Sc<sub>2</sub>Si<sub>9</sub>B<sub>36</sub>C (Cm) by r²SCAN => hole effective mass at 9° from the a axis 0.66 m₀, hole effective mass m<sub>h</sub>* at 9° from the (001) normal 0.91 m₀, hole effective mass along [010] 0.93 m₀
Tl<sub>2</sub>MnGeCl<sub>6</sub> (R-3) by r2SCAN+U+rVV10 => ab-plane hole mass 1.2 m₀, hole effective mass along the c axis 1.1 m₀
Cu2CoGeSe4 (I-4) by r²SCAN => ab-plane hole mass 0.80 m₀, hole effective mass along the c axis 0.56 m₀
AlCl3·6H2O (R-3c) by r2SCAN+rVV10 => ab-plane hole mass 6.7 m₀, hole effective mass along the c axis 2.1 m₀
C10H8Cl4N2Zn (P-1) by r2SCAN+rVV10 => hole effective mass along the a axis 2.8 m₀, hole mass 27° off [011] 30 m₀
Cr<sub>2</sub>ZrO<sub>8</sub> (P-3m1) by r2SCAN+rVV10 => ab-plane hole mass 3.3 m₀, hole effective mass along the c axis 4.7 m₀
AgAl(SeO<sub>4</sub>)<sub>2</sub> (C2/m) by r²SCAN => valence-band hole effective mass at an angle of 11° to c 4.4 m₀, hole effective mass along [010] 6.6 m₀, effective hole mass along a direction tilted 11° from the normal to the b–c plane 14 m₀
PbAl<sub>2</sub>O<sub>4</sub> (Ama2) by r²SCAN => hole effective mass along [010] 1.5 m₀, hole effective mass along the a axis 2.2 m₀, hole effective mass along the c axis 12 m₀